{"formula": "C₈NbTa₇", "sg": "R3̄m", "case": "Cl-for-C substitution (site 1 of 4), 4.17% Cl-doped", "xc": "HISS", "average DOS within approximately ±0.4 eV of the Fermi level [states/eV per atom]": 0.246}
{"formula": "Co4RhNiAl6", "sg": "Imm2", "case": "+1% uniaxial strain along [001], other dimensions held", "xc": "DFT-PBEsol", "average DOS within approximately ±0.4 eV of the Fermi level [states/eV per atom]": 0.518, "spin polarization near the Fermi level [%]": 6.53, "highest spin moment of any atom [Bohr magnetons]": 0.209, "total energy per atom referenced to zero strain [meV per atom]": 1.215, "uniaxial stress (tension positive) [GPa]": 3.323}